Simulation summary

CsAgSnCl6 (space group P312, trigonal); r2SCAN+rVV10; unit cell volume 300.9 Å³; number of atoms in the cell 9
AcSI (space group R-3m); r2SCAN meta-GGA; unit cell volume (hexagonal axes, Z = 6) 717.5 Å³
NbS2Cl2 (space group C2/m); LAK; unit cell volume 456.4 Å³; number of formula units Z 4; volume per atom 22.82 Å³
copper magnesium tin selenide (space group Pmn21, orthorhombic); r2SCAN meta-GGA; conventional cell volume 384.6 Å³; number of formula units Z 2
half-Heusler ZrPdGe; DFT (PBEsol); unit-cell volume 226.0 Å³; number of formula units Z 4
HfNb6P4 (space group P-6m2, hexagonal); vdW-DF3-opt1; unit cell volume (Z = 1) 177.4 Å³
Na2FeO3 (space group C2/c, monoclinic); r2SCAN+U; conventional cell volume (24 atoms) 310.1 Å³
PtS2Cl2 (space group C2/m); vdW-DF-cx; conventional cell volume 204.6 Å³; number of atoms in the cell 10
W3MoSe5STe2 (space group Pm, monoclinic); PET-OMat-S+D3(BJ) (machine-learned potential); volume of the conventional unit cell (12 atoms) 250.7 Å³
NaPb2Sn (space group P4/mmm); r2SCAN+rVV10; volume of the unit cell 110.9 Å³; number of atoms in the cell 4
AgGaPH (space group P3m1, trigonal); rMS-RPBEl; unit cell volume (4 atoms) 66.78 Å³
Mg2CuScS4 (space group I-42m, tetragonal); PBE0; unit cell volume (16 atoms) 351.6 Å³; volume per atom 21.97 Å³
VSTe (space group P-3m1); PBE+D3(BJ); cell volume (6 atoms) 121.1 Å³
Rb3Nb2AsSe11 (space group Cc); RPBE; volume of the unit cell (68 atoms) 2462 Å³
W2Cu3Pt9Ni2 (space group Fmm2, orthorhombic); DFT (PBEsol); volume of the conventional unit cell 888.4 Å³; number of atoms in the cell 64
Zr4In5Ga2 (space group P2/m, monoclinic); r2SCAN meta-GGA; unit-cell volume 231.8 Å³; number of atoms in the cell 11; volume per atom 21.07 Å³
ReNi4 (space group I4/m, tetragonal); DFT (PBEsol); cell volume (Z = 2) 110.7 Å³
LaAsS (space group Pnma, orthorhombic); r2SCAN meta-GGA; unit cell volume (Z = 4) 288.6 Å³
GeSnS2Te2 (space group P3m1, trigonal); DFT-LDA; unit cell volume 145.7 Å³; number of formula units Z 1
TaRu3 (space group Pm-3m, cubic); r2SCAN meta-GGA; unit cell volume (4 atoms) 58.04 Å³
TiTaAlB6 (space group P-6m2); DFT (PBE); unit cell volume (9 atoms) 78.48 Å³
BaHfN2 (space group I-42d, tetragonal); OFR2; unit cell volume 299.0 Å³; number of atoms in the cell 16
Sr2Rh2GeSi (space group P4mm); DFT-LDA (remark: doubtful: it relaxed to a cell whose proportions differ from the given one's by over 8%); conventional cell volume 133.6 Å³; number of atoms in the cell 6
Cs3Br2I (space group P-3m1, trigonal); WC; unit cell volume (Z = 1) 299.5 Å³
YScSe2I2 (space group P21/m, monoclinic); vdW-DF-cx; volume of the unit cell 386.9 Å³; number of atoms in the cell 12; volume per atom 32.24 Å³
SnSi3S8 (space group P1, triclinic); r2SCAN+rVV10; unit cell volume 277.2 Å³; number of formula units Z 1; volume per atom 23.10 Å³
BaBiSbB2O7 (space group R3, rhombohedral); DFT (PBEsol); unit cell volume (hexagonal axes) 504.3 Å³; number of atoms in the cell 36; volume per atom 14.01 Å³
TiTaFeRh (space group F-43m, cubic); DFT-LDA; unit cell volume (Z = 4) 222.8 Å³
stannite-type Cu2CdSiTe4; SevenNet-l3i5 (machine-learned potential); cell volume V (16 atoms) 458.5 Å³
Cu2In3Sn (space group Cmmm, orthorhombic); HSE06 hybrid DFT; unit-cell volume (Z = 2) 257.7 Å³
SnGeSi2O8 (space group P1, triclinic); rigid-ion Morse (force field); unit cell volume 199.2 Å³; number of formula units Z 1
Bi2Sb3As3O12 (space group P-1); r2SCAN meta-GGA; volume of the unit cell 686.0 Å³; number of formula units Z 2